First-principles data

Within derived from AMSET without the carriers' screening of phonons (r²SCAN's bands fitted to HSE06's, with spin-orbit coupling), and from the phonons' Boltzmann equation (r²SCAN), chalcopyrite-type zinc tin diphosphide is found to have a peak p-type ZT at 600 K with the lattice thermal conductivity scaled from 300 K of 0.163.